Simulation summary

When CaPt4Sb2 (P42/mnm) is calculated with DFT-r2SCAN, the unscreened plasma frequency is 3.53 eV, the √⟨v_F²⟩ is 4.76 ×10⁵ m/s, the ρ$_0$ × λ is 20.6 ×10⁻¹⁶ Ω m², the plasma frequency along the direction where it is lowest is 3.32 eV, the largest principal plasma frequency is 3.90 eV and the ρ × λ (best axis) is 18.5 ×10⁻¹⁶ Ω m².
When LaRh2Al2 (I4/mmm) is calculated with DFT-r2SCAN, the unscreened plasma frequency is 3.58 eV, the √⟨v_F²⟩ is 4.52 ×10⁵ m/s, the ρ$_0$ × λ is 18.4 ×10⁻¹⁶ Ω m², the plasma frequency along the direction where it is lowest is 1.68 eV, the largest principal plasma frequency is 4.22 eV and the ρ × λ (best axis) is 13.3 ×10⁻¹⁶ Ω m².